| Crystal | Symmetry | Case | Functional | Remark | Result | observed |
|---|---|---|---|---|---|---|
| Ga₂Rh₄NiSc | P4/mmm, tetragonal | - | r2SCAN + spin-orbit coupling | - | orbital moment μL of Ni for spins parallel to the c axis 0.064 Bohr magnetons; mL(Ni) with spins along the a direction 0.087 Bohr magnetons | - |
| MnAg₄Y₃S₈ | C2/m, monoclinic | - | r2SCAN meta-GGA | - | C44 30.9 GPa; C55 9.2 GPa; C66 13.8 GPa; C15 4.3 GPa; C25 4.5 GPa; C35 20.5 GPa | - |
| Ni6ZnGa | P4/mmm | - | r2SCAN meta-GGA | - | net spin moment 0.30 μB per atom | - |
| SnCuY₂ | Amm2, orthorhombic | - | r2SCAN meta-GGA | - | mean Bader effective charge QB of Y 1.61 e; mean Bader effective charge QB of Cu -1.45 e; mean Bader effective charge QB of Sn -1.77 e | - |
| PdRhWV | Pmmm, orthorhombic | - | HSE12 | - | calculated Eg 0.00 eV | - |
| GaInCu₂O₄ | P-3m1, trigonal | for T = 600 K | r2SCAN meta-GGA | - | phononic part of the thermal conductivity 6.2 W m-1 K-1; isotopically pure lattice thermal conductivity 6.2 W m-1 K-1; lattice contribution to the thermal conductivity with 100 nm grains 4.3 W m-1 K-1; thermal diffusivity α (lattice only) 2.0 mm²/s; constant-volume heat capacity 3.16 MJ/(m³ K); heat-capacity-weighted anharmonic linewidth (% of frequency) 5.0 | - |
| C₃₀H₁₈CuN₂O₈Re₂S₁₀ | P-1, triclinic | - | r2SCAN+rVV10 | - | nearest-neighbour H–C distance 1.08 Å; nearest-neighbour N–C distance 1.33 Å; smallest carbon–carbon separation d_min 1.34 Å; nearest-neighbour C–S distance 1.70 Å; nearest-neighbour Re–O distance 1.73 Å; nearest-neighbour N–Cu distance 1.86 Å | - |
| NbInF₅ | Imma, orthorhombic | - | r2SCAN+rVV10 | - | net spin moment 0.14 μB per atom | - |
| rhombohedral Sb | - | - | r2SCAN+rVV10 | - | ratio of bulk to shear moduli (K/G) 1.39; compressional wave velocity 3.45 km s⁻¹; transverse acoustic velocity 2.09 km s⁻¹; mean acoustic wave velocity 2.31 km s⁻¹; Debye temp. 220 K; κL,min 0.43 W m-1 K-1 | longitudinal speed of sound = 3.4 km/s, transverse speed of sound = 1800 m/s (α-As type), Debye temperature = 207 K (0 K, calorimetric, low-temperature limit) |
| CrB4 | Pnnm | dilute Pt solute | r2SCAN meta-GGA | it replaces Cr; with a chemical potential of -1.36 eV for the replaced atom | enthalpy of solution from the pure element 2.24 eV | - |
| Cr3Mn | P4/mmm | - | r2SCAN meta-GGA | - | Re εr at 633 nm wavelength 6.7; ε2 at 633 nm 15 | - |
| AlAu₄ | P2₁3, cubic | - | r2SCAN meta-GGA | - | Re εr at 633 nm wavelength -14; ε2 at 633 nm 23 | - |